First-principles data

| compound | symmetry | functional | magnetic moment [μB per formula unit] |
|---|---|---|---|
| Ga<sub>2</sub>ZnZr<sub>2</sub> | Fdd2 | r2SCAN | 0.00 |
| Fe<sub>2</sub>HfMnO<sub>24</sub>P<sub>6</sub>Sb | P1 | r2SCAN+U | 0.00 |